[WC] Rb₂InBiI₆ (Fm3̄m): conventional cell volume (Z = 4) = 1890 Å³
[r²SCAN] CeAu₄Ga₂ (I4/mmm): cell volume V (Z = 2) = 268.1 Å³
[PBE+D3] ZnSnSb2 (I-42d): unit cell volume = 500.5 Å³, number of atoms in the cell = 16
[MACE-MPA-0 (machine-learned potential)] zinc monoselenide (P6₃/mmc): unit cell volume (Z = 2) = 77.49 Å³
[r²SCAN] Rh₁₃Al₂ (P1̄): conventional cell volume = 205.5 Å³, number of atoms in the cell = 15
[MACE-MPA-0 (machine-learned potential)] GeSn₃S₇Se (R3m): unit-cell volume (hexagonal axes, 36 atoms) = 839.7 Å³
[r²SCAN] RbSc₂SnO₂ (P3̄m1): volume of the unit cell (6 atoms) = 106.0 Å³
[GGA-PBE] α-titanium: conventional cell volume = 34.59 Å³, number of atoms in the cell = 2, volume per atom = 17.30 Å³